Simulation summary

| crystal | symmetry | functional | remark | result |
|---|---|---|---|---|
| Co2(SeO3)F2 | Pnma | r2SCAN+U | - | unit-cell volume (Z = 4) 389.4 Å³; volume per atom 12.17 Å³ |
| Li3PSe3S | Cm | BEEF-vdW | - | conventional cell volume (Z = 2) 358.9 Å³ |
| LaPd7As2 | I4/mmm | DFT-r2SCAN | - | volume of the unit cell 351.9 Å³; number of formula units Z 2; volume per atom 17.60 Å³ |
| kochkarite (PbBi4Te7) | P-3m1 | GFN1-xTB (tight binding) | - | volume of the conventional unit cell (Z = 1) 363.3 Å³ |
| germanium | - | MACE-MPA-0 (machine-learned potential) | - | volume of the conventional unit cell 187.1 Å³; number of atoms in the cell 8; volume per atom 23.38 Å³ |
| Zr5ScRu2Pt4 | I4mm | SG4 | - | unit cell volume (Z = 2) 422.8 Å³ |
| Ta3V2 | Fmmm | PET-MAD-S 1.6 (machine-learned potential) | - | unit cell volume 327.3 Å³; number of atoms in the cell 20 |
| carbon ditelluride | Pbcn | r2SCAN+D3(BJ) | - | cell volume (12 atoms) 419.3 Å³; volume per atom 34.94 Å³ |
| MgRuIrSn | Imm2 | SevenNet-l3i5 (machine-learned potential) | - | volume of the unit cell 127.6 Å³; number of atoms in the cell 8; volume per atom 15.95 Å³ |
| KTlCl2 | P4/nmm | optB86b-vdW | - | unit-cell volume 253.4 Å³; number of atoms in the cell 8; volume per atom 31.67 Å³ |
| FeN | Fm-3m | DFT-PBE | not the ground state | conventional cell volume (8 atoms) 66.98 Å³ |
| Ta2O5 | Pmmn | TM | - | cell volume (14 atoms) 196.1 Å³ |
| MgZrF6 | Fm-3m | DFT-PBEsol | - | cell volume 507.7 Å³; number of atoms in the cell 32 |
| BaSnCl4 | P4/mmm | DFT-r2SCAN | - | conventional cell volume 180.3 Å³; number of formula units Z 1; volume per atom 30.05 Å³ |
| B1 silver monochloride | - | DFT-PBE | - | conventional cell volume (8 atoms) 176.8 Å³; volume per atom 22.10 Å³ |
| Ba2SrNP | P4/mmm | optPBE-vdW | - | cell volume (5 atoms) 148.8 Å³; volume per atom 29.76 Å³ |